Simulation summary

Compound & Space group & Case & Method & Remark & Result \\
\hline
ScPd$_{2}$Al$_{4}$ intermetallic & #166 & - & PBEsol & - & enthalpy of formation -0.72 eV/atom \\
cadmium germanium nitride (CdGeN$_{2}$) & #122 & - & r²SCAN & - & main component V$_{zz}$ of the EFG tensor at N 3.34 ×10²¹ V/m²; (V$_{xx}$ − V$_{yy}$)/V$_{zz}$ at the N site 0.98; N quadrupolar coupling magnitude 1.65 MHz; highest nuclear quadrupole resonance frequency of nitrogen 1.65 MHz \\
ScTiOsO$_{6}$ (scandium titanium osmium oxide) & #150 & - & r2SCAN+U & - & G 85 GPa; Young's modulus E 222 GPa \\
K$_{2}$VOF$_{5}$ & #8 & - & r2SCAN shifted to the HSE06 gap & - & energy at which direct absorption first reaches 1 per micrometre 4.98 eV; calculated onset–gap separation (E$_{onset}$ − E$_{gap}$) 0.02 eV; direct optical absorption coefficient α at λ = 589 nm 0.00 per μm; ideal solar cell efficiency η (thickness L = 0.5 μm, direct absorption) 0.0 % \\
Na3BP2 & P21/c & Be on B's site & r2SCAN with HSE06 band edges & further charges may be stable & (0/-) defect level above the top of the valence band 0.73 eV; (0/-) defect level below the bottom of the conduction band 1.88 eV \\
BaMg$_{6}$Ge$_{2}$ (barium magnesium germanide) & #123 & - & r²SCAN & - & main component V$_{zz}$ of the EFG tensor at Ba 4.14 ×10²¹ V/m²; (V$_{xx}$ − V$_{yy}$)/V$_{zz}$ at the Ba site 0.00; Ba quadrupolar coupling magnitude 23.6 MHz; highest nuclear quadrupole resonance frequency of barium 11.8 MHz; main component V$_{zz}$ of the EFG tensor at Ge 12.9 ×10²¹ V/m²; (V$_{xx}$ − V$_{yy}$)/V$_{zz}$ at the Ge site 0.00 \\
Ca2AgGa3 & Cm & - & r²SCAN & - & mean Bader charge on calcium atoms 1.37 e; mean Bader charge on silver atoms -0.89 e; mean Bader charge on gallium atoms -0.61 e \\
Fe$_{5}$Zn$_{4}$ intermetallic & #139 & - & r²SCAN & - & CIE 1976 lightness 80; a* coordinate in CIELAB color space 3; b* (CIELAB color) 5; CIELAB chroma C* 6 \\